LaPO4 [P21/c]
functional: B3LYP
unit cell volume (24 atoms): 318.0 Å³

Al₃AgFe₂ [P4/mmm]
functional: HSE03
unit cell volume (Z = 1): 79.35 Å³

InGa [C2/m]
functional: GGA-PBEsol
unit cell volume: 88.65 Å³
number of atoms in the cell: 4

Pb3SnSe4 [C2/m]
functional: SevenNet-0 (machine-learned potential)
cell volume (16 atoms): 473.1 Å³
volume per atom: 29.57 Å³

Au₄PCl [P-1]
functional: r2SCAN+rVV10
unit cell volume: 1494 Å³
number of atoms in the cell: 72

VTiC₂ [P4/mmm]
functional: DFT-LDA
cell volume: 36.25 Å³
number of formula units Z: 1

Sc5SiSe4 [I4/m]
functional: GGA-PBEsol
volume of the conventional unit cell (Z = 2): 394.2 Å³
volume per atom: 19.71 Å³

Zn₃AgMg₂ [R-3m]
functional: HSEsol
cell volume V (hexagonal axes, 18 atoms): 299.1 Å³
volume per atom: 16.62 Å³